[r²SCAN] ScCoB2 in Pnma: modulus of rigidity (G) = 138 GPa, Young's modulus E = 337 GPa, Poisson's ratio = 0.22, mass density = 5.20 g/cm^3, bulk modulus B = 202 GPa, universal anisotropy index A^U = 0.40
[r²SCAN] monoclinic nickel diphosphide, (100) slab, terminated by P over Ni: outward relaxation of surface P atoms relative to the slab center = -0.38 Å
[HSE] InMo3 in P4/mmm: formation energy from the elements = 0.3 eV atom⁻¹
[r2SCAN+SOC] double perovskite NbLuBa2O6, valence-band holes: maximum PF/τ at 300 K = 22 ×10¹⁰ W/(m K² s), maximum PF/τ at 600 K = 41 ×10¹⁰ W/(m K² s), maximum PF/τ at 900 K = 46 ×10¹⁰ W/(m K² s)